First-principles data

Compound, Space group, Theory, Result
NiO₁₀Pa₄, #2, r2SCAN+U, spin polarization of the density of states at the Fermi level -98 %
Br₃IPt₂, #1, PET-MAD-S 1.6 (machine-learned potential), volume per atom 30.4 Å³/atom